Simulation summary

Calculations on Li2MgSi (P-43m) with r2SCAN with the gap of HSE06, with independent particles yield a film k at 193 nm of 2.16 and a n_film(193 nm) of 0.47.
Calculations on AcVO4 (P21/c, #14) with r2SCAN+rVV10 with the gap of HSE06, with independent particles yield a film k at 193 nm of 0.79 and a n_film(193 nm) of 2.19.
With r2SCAN with the gap of HSE06, with independent particles, we obtain for AgMnInTe3 (Cm, #8) a film k at 193 nm of 1.98 and a n_film(193 nm) of 1.87.
With r2SCAN with the gap of HSE06, with independent particles, we obtain for BaMg2N2 (P-3m1, #164) a film k at 193 nm of 1.11 and a n_film(193 nm) of 2.44.